Computed values

tetragonal HfGeS (P4/nmm); r2SCAN meta-GGA; volume of the unit cell: 104.2 Å³; number of atoms in the cell: 6; volume per atom: 17.37 Å³
triclinic SbS₂ (P-1); r2SCAN+rVV10; volume of the unit cell (12 atoms): 289.3 Å³
CsCo2PuCl8 (R32); r2SCAN+U; volume of the unit cell (hexagonal axes, 36 atoms): 1071 Å³
2H-SnS2 (P-3m1); DFT-LDA; volume of the unit cell (3 atoms): 65.18 Å³
Mo; DFT (PBEsol); volume of the unit cell (2 atoms): 30.68 Å³
tetragonal Cu₂MgI₄ (I-42m); HISS; volume of the unit cell (14 atoms): 466.0 Å³
tetragonal InY₂Ag (P4/mmm); r2SCAN+SOC; volume of the unit cell: 100.9 Å³; number of formula units Z: 1
tetragonal SrZnTe₂ (P4₂/mmc); r2SCAN meta-GGA; volume of the unit cell (8 atoms): 248.8 Å³
trigonal Al₂InN₃ (P-3m1); optB88-vdW; volume of the unit cell (Z = 1): 60.88 Å³
NiZnTe (F-43m); HSE06 hybrid DFT; volume of the unit cell: 210.9 Å³; number of formula units Z: 4
Li2Be2PAs (P4mm); WC; volume of the unit cell (6 atoms): 82.13 Å³
hexagonal AlB₃P₄ (P-6m2); PBE+D3(BJ); volume of the unit cell (Z = 1): 144.0 Å³
hexagonal Y₂NiSb₂ (P6₃/mmc); r2SCAN meta-GGA; volume of the unit cell: 244.6 Å³; number of atoms in the cell: 10; volume per atom: 24.46 Å³
monoclinic P (P2/m); r2SCAN+rVV10; volume of the unit cell: 80.76 Å³; number of atoms in the cell: 4
orthorhombic ScGaAl₂N₄ (Pmm2); HSE06 hybrid DFT; volume of the unit cell: 92.61 Å³; number of formula units Z: 1; volume per atom: 11.58 Å³
hexagonal RbSc(SeO₃)₂ (P6₃mc); revPBE; volume of the unit cell (20 atoms): 383.0 Å³; volume per atom: 19.15 Å³